We ran r²SCAN+rVV10 on Na2Hf(OH)6 (R-3, #148) and found that its work function difference ΔΦ between the two faces of a free-standing layer is 0.00 eV.
We ran r²SCAN+rVV10 on BeBrF (Pnma, #62) and found that its work function difference ΔΦ between the two faces of a free-standing layer is 0.00 eV.